First-principles data

Within MACE-MPA-0 (machine-learned potential), hexagonal La$_2$O [No. 186] is found to have a unit cell volume of 145.0 Å³, a number of formula units Z of 2 and a volume per atom of 24.17 Å³.
Within PBE0, cubic lithium aluminum tetrafluoride (LiAlF$_4$) [No. 216] is found to have a unit cell volume (Z = 4) of 541.9 Å³.
Within HSE06, VCo2Zn [P4/mmm] is found to have a unit cell volume (Z = 1) of 45.77 Å³.
Within LDA, orthorhombic TiVW [No. 74] is found to have a unit cell volume (12 atoms) of 183.2 Å³ and a volume per atom of 15.26 Å³.
monoclinic AgCu$_2$F$_6$ [No. 12] was studied in r2SCAN+U, where its unit cell volume (18 atoms) equals 229.3 Å³ and its volume per atom equals 12.74 Å³.
monoclinic BaP$_2$Si [No. 15] was studied in r2SCAN+rVV10, where its unit cell volume (16 atoms) equals 397.3 Å³ and its volume per atom equals 24.83 Å³.
tetragonal IN$_3$Rb$_2$ [No. 127] was studied in SevenNet-l3i5 (machine-learned potential), where its unit cell volume equals 337.0 Å³ and its number of formula units Z equals 2.
tetragonal strontium hafnium oxide was studied in PET-OMat-S (machine-learned potential), where its unit cell volume (Z = 4) equals 277.9 Å³.
Mg4La2PtAg [Amm2] was studied in PBEsol, where its unit cell volume (Z = 2) equals 377.6 Å³.
Within PBE+D3(BJ), In4Te2SeS [P3m1] is found to have a unit cell volume of 251.5 Å³ and a number of formula units Z of 1.
Within r²SCAN, tetragonal BiNb [No. 82] is found to have a unit cell volume of 842.6 Å³ and a number of formula units Z of 16.
trigonal F$_{18}$K$_6$Mn$_2$Ti [No. 164] was studied in PBE+U, where its unit cell volume equals 485.7 Å³ and its number of atoms in the cell equals 27.
Within PET-OMAD-S (machine-learned potential), cubic AgPd [No. 227] is found to have a unit cell volume of 495.2 Å³ and a number of formula units Z of 16.
Within r²SCAN, V6Mo5Ir [Immm] is found to have a unit cell volume of 339.6 Å³ and a number of atoms in the cell of 24.
Within rev-vdW-DF2, orthorhombic Al$_2$PbPtSr [No. 42] is found to have a unit cell volume (20 atoms) of 471.1 Å³.
Within r²SCAN, tetragonal AgAlO$_4$Zn$_2$ [No. 121] is found to have a unit cell volume of 193.8 Å³, a number of formula units Z of 2 and a volume per atom of 12.11 Å³.
α-Cl$_2$Hg$_3$S$_2$ [No. 199] was studied in r2SCAN+rVV10, where its unit cell volume equals 714.8 Å³, its number of formula units Z equals 4 and its volume per atom equals 25.53 Å³.
Ba6Zn2Ga [Fmmm] was studied in r2SCAN+rVV10, where its unit cell volume equals 1530 Å³ and its number of formula units Z equals 4.
tetragonal lithium aluminum nitride (Li$_3$AlN$_2$) [No. 141] was studied in PET-OMat-S+D3(BJ) (machine-learned potential), where its unit cell volume (48 atoms) equals 452.9 Å³.
Within HSE06, double perovskite strontium aluminum tantalate is found to have a unit cell volume of 470.8 Å³, a number of atoms in the cell of 40 and a volume per atom of 11.77 Å³.
monoclinic CO$_4$Ta [No. 14] was studied in r2SCAN+rVV10, where its unit cell volume equals 306.2 Å³ and its number of formula units Z equals 4.
Within r2SCAN+rVV10, monoclinic I$_2$Se$_2$V [No. 12] is found to have a unit cell volume of 588.0 Å³ and a number of atoms in the cell of 20.
Gd2AuGa6Si4 [R-3m] was studied in PBE+U, where its unit cell volume (hexagonal axes, Z = 3) equals 801.5 Å³ and its volume per atom equals 20.55 Å³.
trigonal NbS$_3$V [No. 147] was studied in r2SCAN+rVV10, where its unit cell volume equals 1039 Å³ and its number of atoms in the cell equals 60.
Within PET-MAD-S 1.6 (machine-learned potential), trigonal C$_5$Si$_4$Sn [No. 156] is found to have a unit cell volume of 114.8 Å³ and a number of formula units Z of 1.
HfZr2CN2 [I4mm] was studied in PBEsol, where its unit cell volume (12 atoms) equals 143.6 Å³ and its volume per atom equals 11.96 Å³.
Within r²SCAN, Sc2ReB3 [Cmcm] is found to have a unit cell volume (24 atoms) of 276.5 Å³.
Within HSE06, tetragonal HfTiZr$_2$ [No. 123] is found to have a unit cell volume of 87.20 Å³ and a number of formula units Z of 1.
Within HSE06, Mg2CdZnS4 [Amm2] is found to have a unit cell volume of 362.4 Å³ and a number of atoms in the cell of 16.
Within optB88-vdW, tetragonal MnPt$_2$Sb [No. 139] is found to have a unit cell volume of 138.1 Å³ and a number of atoms in the cell of 8.
Within SevenNet-0 (machine-learned potential), rhombohedral C$_3$N$_2$NbTi$_4$ [No. 166] is found to have a unit cell volume (hexagonal axes, Z = 3) of 307.2 Å³.
hexagonal N$_6$VW$_5$ [No. 187] was studied in optB86b-vdW, where its unit cell volume equals 119.7 Å³, its number of atoms in the cell equals 12 and its volume per atom equals 9.974 Å³.